DFT results

La₀.₈Mg₀.₁₂Sr₀.₀₈O₁.₂₇₈N₀.₀₈₂ glass by r2SCAN+rVV10 (remark: a learned potential made the glass; this method failed its lab check; its conductivities tend to be low) → k_AF (T = 300 K) 0.711 W/m-K, thermal diffusivity α at 300 K 0.346 mm²/s
Ge₁₉Sb₁₇Se₆₄ glass by r2SCAN+rVV10 (remark: a learned potential made the glass; this method failed its lab check; its conductivities tend to be low) → k_AF (T = 300 K) 0.139 W/m-K, thermal diffusivity α at 300 K 0.109 mm²/s
43.8B₂O₃–21.5P₂O₅–34.7SiO₂ glass (mol%) by r2SCAN+rVV10 (remark: a learned potential made the glass; this method failed its lab check; its conductivities tend to be low) → k_AF (T = 300 K) 0.724 W/m-K, thermal diffusivity α at 300 K 0.410 mm²/s
Hf₀.₇Y₀.₃O₀.₉₂₅N₀.₆₁₇ glass by r2SCAN+rVV10 (remark: a learned potential made the glass; this method failed its lab check; its conductivities tend to be low) → k_AF (T = 300 K) 0.782 W/m-K, thermal diffusivity α at 300 K 0.333 mm²/s
amorphous Sb35Ge25Se40 by r2SCAN+rVV10 (remark: a learned potential made the glass; this method failed its lab check; its conductivities tend to be low) → k_AF (T = 300 K) 0.163 W/m-K, thermal diffusivity α at 300 K 0.120 mm²/s
amorphous Si85B15 at 2.456 g/cm³ by r2SCAN+rVV10 (remark: a learned potential made the glass; this method failed its lab check; its conductivities tend to be low) → k_AF (T = 300 K) 0.747 W/m-K, thermal diffusivity α at 300 K 0.402 mm²/s
40SiO₂–28GeO₂–24WO₃–8TiO₂ glass (mol%) by r2SCAN+rVV10 (remark: a learned potential made the glass; this method failed its lab check; its conductivities tend to be low) → k_AF (T = 300 K) 0.527 W/m-K, thermal diffusivity α at 300 K 0.312 mm²/s
54.5HfO₂–16.2Al₂O₃–13.6La₂O₃–15.6ZrO₂ glass (mol%) by r2SCAN+rVV10 (remark: a learned potential made the glass; this method failed its lab check; its conductivities tend to be low) → k_AF (T = 300 K) 0.802 W/m-K, thermal diffusivity α at 300 K 0.335 mm²/s
55Ta₂O₅–15.3Nb₂O₅–9.9Bi₂O₃–19.8GeO₂ glass (mol%) by r2SCAN+rVV10 (remark: a learned potential made the glass; this method failed its lab check; its conductivities tend to be low) → k_AF (T = 300 K) 0.642 W/m-K, thermal diffusivity α at 300 K 0.302 mm²/s
78ZnO–22Ga₂O₃ glass (mol%) by r2SCAN+rVV10 (remark: a learned potential made the glass; this method failed its lab check; its conductivities tend to be low) → k_AF (T = 300 K) 0.808 W/m-K, thermal diffusivity α at 300 K 0.301 mm²/s
73.9SnO₂–8.7In₂O₃–17.4ZnO glass (mol%) by r2SCAN+rVV10 (remark: a learned potential made the glass; this method failed its lab check; its conductivities tend to be low) → k_AF (T = 300 K) 0.808 W/m-K, thermal diffusivity α at 300 K 0.325 mm²/s
67.9HfO₂–21.2Al₂O₃–10.9SiO₂ glass (mol%) by r2SCAN+rVV10 (remark: a learned potential made the glass; this method failed its lab check; its conductivities tend to be low) → k_AF (T = 300 K) 0.802 W/m-K, thermal diffusivity α at 300 K 0.327 mm²/s
amorphous C57Si22H21 at 2.175 g/cm³ by r2SCAN+rVV10 (remark: a learned potential made the glass; this method failed its lab check; its conductivities tend to be low) → k_AF (T = 300 K) 0.854 W/m-K, thermal diffusivity α at 300 K 0.464 mm²/s
Ge₅₀Se₂₉Te₂₁ glass by r2SCAN+rVV10 (remark: a learned potential made the glass; this method failed its lab check; its conductivities tend to be low) → k_AF (T = 300 K) 0.185 W/m-K, thermal diffusivity α at 300 K 0.130 mm²/s
57.3SnO₂–24.7Ga₂O₃–8.7Al₂O₃–9.3ZnO glass (mol%) by r2SCAN+rVV10 (remark: a learned potential made the glass; this method failed its lab check; its conductivities tend to be low) → k_AF (T = 300 K) 0.822 W/m-K, thermal diffusivity α at 300 K 0.328 mm²/s
As₄₈Sb₁₄Se₃₈ glass by r2SCAN+rVV10 (remark: a learned potential made the glass; this method failed its lab check; its conductivities tend to be low) → k_AF (T = 300 K) 0.145 W/m-K, thermal diffusivity α at 300 K 0.105 mm²/s
Ge₂₅Si₈S₃₄Se₃₃ glass by r2SCAN+rVV10 (remark: a learned potential made the glass; this method failed its lab check; its conductivities tend to be low) → k_AF (T = 300 K) 0.172 W/m-K, thermal diffusivity α at 300 K 0.138 mm²/s
52SnO₂–48ZnO glass (mol%) by r2SCAN+rVV10 (remark: a learned potential made the glass; this method failed its lab check; its conductivities tend to be low) → k_AF (T = 300 K) 0.807 W/m-K, thermal diffusivity α at 300 K 0.314 mm²/s
Sn₇Te₆₂S₃₁ glass by r2SCAN+rVV10 (remark: a learned potential made the glass; this method failed its lab check; its conductivities tend to be low) → k_AF (T = 300 K) 0.144 W/m-K, thermal diffusivity α at 300 K 0.119 mm²/s
Si₅₂B₄₂C₆ glass (2.485 g/cc) by r2SCAN+rVV10 (remark: a learned potential made the glass; this method failed its lab check; its conductivities tend to be low) → k_AF (T = 300 K) 0.812 W/m-K, thermal diffusivity α at 300 K 0.388 mm²/s
65ZnO–25GeO₂–10WO₃ glass (mol%) by r2SCAN+rVV10 (remark: a learned potential made the glass; this method failed its lab check; its conductivities tend to be low) → k_AF (T = 300 K) 0.646 W/m-K, thermal diffusivity α at 300 K 0.263 mm²/s
amorphous Sb11Te69Se11S9 by r2SCAN+rVV10 (remark: a learned potential made the glass; this method failed its lab check; its conductivities tend to be low) → k_AF (T = 300 K) 0.146 W/m-K, thermal diffusivity α at 300 K 0.124 mm²/s
amorphous Al86Hf7Si7 oxide by r2SCAN+rVV10 (remark: a learned potential made the glass; this method failed its lab check; its conductivities tend to be low) → k_AF (T = 300 K) 1.35 W/m-K, thermal diffusivity α at 300 K 0.545 mm²/s
60.3HfO₂–25.4TiO₂–5.8Al₂O₃–8.5SiO₂ glass (mol%) by r2SCAN+rVV10 (remark: a learned potential made the glass; this method failed its lab check; its conductivities tend to be low) → k_AF (T = 300 K) 0.828 W/m-K, thermal diffusivity α at 300 K 0.331 mm²/s
80SnO₂–20GeO₂ glass (mol%) by r2SCAN+rVV10 (remark: a learned potential made the glass; this method failed its lab check; its conductivities tend to be low) → k_AF (T = 300 K) 0.782 W/m-K, thermal diffusivity α at 300 K 0.321 mm²/s
amorphous Sb10Te90 by r2SCAN+rVV10 (remark: a learned potential made the glass; this method failed its lab check; its conductivities tend to be low) → k_AF (T = 300 K) 0.150 W/m-K, thermal diffusivity α at 300 K 0.134 mm²/s
66.7SiO₂–33.3Ta₂O₅ glass (mol%) by r2SCAN+rVV10 (remark: a learned potential made the glass; this method failed its lab check; its conductivities tend to be low) → k_AF (T = 300 K) 0.612 W/m-K, thermal diffusivity α at 300 K 0.321 mm²/s
Sb₄₀Se₄₇S₁₃ glass by r2SCAN+rVV10 (remark: a learned potential made the glass; this method failed its lab check; its conductivities tend to be low) → k_AF (T = 300 K) 0.184 W/m-K, thermal diffusivity α at 300 K 0.138 mm²/s
amorphous B68C32 at 1.972 g/cm³ by r2SCAN+rVV10 (remark: a learned potential made the glass; this method failed its lab check; its conductivities tend to be low) → k_AF (T = 300 K) 1.42 W/m-K, thermal diffusivity α at 300 K 0.673 mm²/s
Sb₄₀Te₆₀ glass by r2SCAN+rVV10 (remark: a learned potential made the glass; this method failed its lab check; its conductivities tend to be low) → k_AF (T = 300 K) 0.164 W/m-K, thermal diffusivity α at 300 K 0.143 mm²/s
Si₀.₆₅La₀.₃₅O₀.₈₅₆N₀.₆₄₆ glass by r2SCAN+rVV10 (remark: a learned potential made the glass; this method failed its lab check; its conductivities tend to be low) → k_AF (T = 300 K) 0.705 W/m-K, thermal diffusivity α at 300 K 0.356 mm²/s
82.3SiO₂–13.5MgO–4.2Al₂O₃ glass (mol%) by r2SCAN+rVV10 (remark: a learned potential made the glass; this method failed its lab check; its conductivities tend to be low) → k_AF (T = 300 K) 0.992 W/m-K, thermal diffusivity α at 300 K 0.536 mm²/s